DFT results

According to HSE06, ScInSe2 in P6_3/mmc has a unit cell volume of 203.9 Å³ and a number of formula units Z of 2. At the MACE-MPA-0 (machine-learned potential) level, Ti2InP in P6_3/mmc shows a unit cell volume (8 atoms) of 145.0 Å³. At the PBEsol level, Mo2N in R-3m shows a unit cell volume (hexagonal axes) of 105.7 Å³ and a number of atoms in the cell of 9. According to LDA, Ga2BNP2 in Cm has a unit cell volume (12 atoms) of 165.6 Å³. At the LDA level, YZr2Rh3 in P4/mmm shows a unit cell volume of 105.9 Å³, a number of atoms in the cell of 6 and a volume per atom of 17.65 Å³. According to MACE-MPA-0+D3(BJ) (machine-learned potential), Ge4RuP4 in P1 has a unit cell volume (Z = 1) of 161.6 Å³ and a volume per atom of 17.95 Å³. At the MS0 level, WNi2Ga in P4/mmm shows a unit cell volume of 49.03 Å³ and a number of formula units Z of 1. According to r2SCAN, YSc2Mg6 in P6/mmm has a unit cell volume (Z = 1) of 218.8 Å³ and a volume per atom of 24.31 Å³.